DFT results

Compound & Space group & Method & Result \\
\hline
C18H16Cl2N2O2 & P-1 & r2SCAN+rVV10 & electron mass (along a) 1.0 m_e; electron mass (at 2° from the normal to the ab plane) 30 m_e \\
Sn$_{5}$GeSi$_{3}$C$_{3}$ & Cm, no. 8 & PBEsol & volume 20.3 Å³ per atom \\
RaB2O4 & Pbcn & r2SCAN & mean Bader charge (Ra) 1.71 e; mean Bader charge (B) 2.42 e; mean Bader charge (O) -1.63 e \\
Co in Al at 600 K & - & r2SCAN & free energy of segregation to grain boundaries -0.698 eV; segregation energy at the deepest site -1.09 eV; volume added per dissolved atom -11.0 Å³ \\